Simulation summary

formula  symmetry  system  theory  remark  result
Ga4SiC4  P6_3mc, No. 186  -  HSE06  -  calculated smallest direct gap 2.809 eV
Cr4GeSe8  R-3m, No. 166  -  r²SCAN  metallic, and in good metals electrons carry most of the heat  bulk over shear modulus 1.72; longitudinal sound speed 3.83 km/s; transverse sound speed 2.19 km/s; mean sound speed 2.43 km/s; Debye temperature 259 K; minimum lattice thermal conductivity 0.58 W/(m K)
MgCd3HgTe5  R3m, No. 160  -  PET-OMat-S+D3(BJ) (machine-learned potential)  -  lowest optical phonon at the zone centre (negative if imaginary) 14.56 cm⁻¹; mean lattice thermal conductivity at 300 K 1.323 W/(m K); lattice thermal conductivity across the c axis at 300 K 1.533 W/(m K); mean lattice thermal conductivity at 300 K with a single isotope of each element 1.335 W/(m K)
Mo2Ru3Al  P4/mmm  -  HSE12s+SOC  -  volume 14 Å³/atom
Ca3Zn2CdS3Se3  Cm, No. 8  -  r²SCAN  -  hole mass (harmonic mean over directions) 0.541 m_e
Cr3CoTe8  C2/m, No. 12  nanosheet, 1 ML  PBEsol+DMFT  -  largest lasting moment of a d shell in the paramagnet 3.097 μB; largest instantaneous moment of a d shell 3.365 μB
tetragonal MoO2  -  -  r2SCAN+U  -  resistivity times mean free path along worst axis 72.8 ×10⁻¹⁶ Ω m²; spin polarisation of current 100 %
CaAuAl3  I4mm  -  r²SCAN  -  shear modulus 38.4 GPa; Young's modulus 99.2 GPa; Poisson ratio 0.29; density 5.24 g/cm³; hydrostatic bulk modulus 78.7 GPa; universal anisotropy index 0.33
AlTe  P63/mmc  -  HSE06+SOC  -  undoped Seebeck coefficient (a, 900 K) -526 μV/K
CaRh2Cu4  I4/mmm, No. 139  -  r²SCAN  -  mean field temperature 451 K; Curie Weiss temperature 451 K; magnon bandwidth 811 meV
TeF6  Pnma  -  r2SCAN+rVV10  -  bulk modulus 14 GPa
MgBe2N2  P-3m1  holes  HSE06+SOC  -  Seebeck coefficient at 300 K (doping 1e+18 per cm³) 597 μV/K; Seebeck coefficient at 300 K (doping 1e+19 per cm³) 400 μV/K; Seebeck coefficient at 300 K (doping 1e+20 per cm³) 210 μV/K; Seebeck coefficient at 300 K (doping 1e+21 per cm³) 63 μV/K